Calculated properties

HSEsol run on Rb₂Pd₃S₄ (P6₂22, No. 180) finished: computed least direct gap = 2.44 eV, density = 4.70 g/cm³, energy above competing phases = -69 meV/atom